DFT results

At the r²SCAN level, PbGe₄O₉ in P321 shows a cell volume V of 538.9 Å³ and a number of atoms in the cell of 42.
According to PET-OMat-S (machine-learned potential), Nb₄Ru₂Mo₃ in P3̄m1 has a cell volume V (9 atoms) of 147.9 Å³.
At the r2SCAN+SOC level, Sc4P3Se in Pm-3m shows a cell volume V (8 atoms) of 152.7 Å³.
According to PET-OMat-S (machine-learned potential), TiFe₃Al₂ in P4/mmm has a cell volume V (Z = 1) of 73.74 Å³.
According to r2SCAN+SOC, GaPd₆Te in P4/mmm has a cell volume V of 125.3 Å³ and a number of formula units Z of 1.
At the r²SCAN level, ZnPb₄Te₂Se₃ in Cm shows a cell volume V (20 atoms) of 610.7 Å³.
At the GGA-PBEsol level, Pr2AuO4 in I4/mmm shows a cell volume V of 196.9 Å³ and a number of atoms in the cell of 14.
According to r²SCAN, Bi₄IrO₉ in R3 has a cell volume V (hexagonal axes) of 589.3 Å³ and a number of formula units Z of 3.
At the r²SCAN level, CsV₃O₈ in P2₁/m shows a cell volume V (Z = 2) of 353.5 Å³.
At the r²SCAN level, Zr₃Ni₄Ge₂ in P6̄2m shows a cell volume V (Z = 1) of 136.8 Å³.
According to PET-OMAD-S (machine-learned potential), RbLi₂InBr₅Cl in P1 has a cell volume V of 311.2 Å³ and a number of formula units Z of 1.
According to LDA, Sn2SiGe5 in Cm has a cell volume V of 396.9 Å³ and a number of formula units Z of 2.